Computed values

Formula  Space group  System  Functional  Density of states within about 0.2 eV of the Fermi level [states/eV per atom]
SnAg2Cu3  Amm2, orthorhombic  +3.6% uniaxial strain along [100]  r2SCAN-L  0.287